1. monoclinic ordered Tl3Te1.5S0.5 (space group C2/m, #12): r2SCAN+rVV10 unit cell volume (20 atoms) 646.6 Å³, volume per atom 32.33 Å³
2. monoclinic Zr2N2O (space group Cc, #9): r2SCAN unit cell volume 258.4 Å³, number of atoms in the cell 20, volume per atom 12.92 Å³
3. hexagonal intermetallic MgYPd (space group P6_3/mmc, #194): r2SCAN conventional cell volume 129.6 Å³, number of formula units Z 2
4. monoclinic yttrium silver telluride YAgTe2 (space group C2/m, #12): PBEsol volume of the unit cell (16 atoms) 465.9 Å³
5. Sr4SeS3 (space group Pm-3m): PBE unit cell volume 229.8 Å³, number of formula units Z 1
6. tetragonal tungsten chromium selenide WCrSe6 (space group P4/nmm, #129): PBEsol unit cell volume 492.9 Å³, number of formula units Z 2
7. orthorhombic intermetallic Zr3Pd (space group Cmcm, #63): r2SCAN conventional cell volume (16 atoms) 338.9 Å³, volume per atom 21.18 Å³
8. tetragonal hafnium titanium carbide HfTi4C5 (space group I4/mmm, #139): PBEsol cell volume 208.3 Å³, number of formula units Z 2, volume per atom 10.42 Å³
9. orthorhombic intermetallic V4MoW3 (space group Fmmm, #69): HSEsol volume of the conventional unit cell 451.7 Å³, number of formula units Z 4, volume per atom 14.11 Å³
10. Lu2Hf2O7 (space group P-4m2): r2SCAN+rVV10 unit-cell volume 135.2 Å³, number of formula units Z 1
11. tetragonal SnRaLiNaSe4 (space group I-4, #82): r2SCAN+D3(BJ)+SOC unit cell volume 460.6 Å³, number of formula units Z 2
12. monoclinic AlGa5N3Sb3 (space group Pm, #6): PBE volume of the conventional unit cell (Z = 1) 273.9 Å³, volume per atom 22.82 Å³
13. monoclinic intermetallic AgCu2Al3 (space group P2/m, #10): PBEsol unit cell volume (6 atoms) 85.30 Å³
14. Ta4Mo3WN4 (space group I4mm): PBEsol unit cell volume 292.7 Å³, number of formula units Z 2
15. rhombohedral InPb2SbO6 (space group R3, #146): r2SCAN unit cell volume (hexagonal axes) 413.4 Å³, number of atoms in the cell 30
16. orthorhombic rubidium sodium calcium bromide Rb2NaCaBr5 (space group Cmc2_1, #36): r2SCAN+rVV10 unit-cell volume 1201 Å³, number of atoms in the cell 36